Calculated properties

We ran r2SCAN meta-GGA on tetragonal SrAuIn2Ge (space group I4mm) and found that its energy of the highest-frequency phonon mode is 25 meV.